Computed values

Ti4Fe5Al (101) in P4/mmm, TiFe-terminated, with TiFe and FeAl beneath / DFT-r2SCAN / surface energy per unit area: 3.28 J m⁻²
ScMg2Ag (310) in F-43m / DFT-r2SCAN (remark: perhaps lowered by a distortion) / surface energy per unit area: 1.12 J m⁻²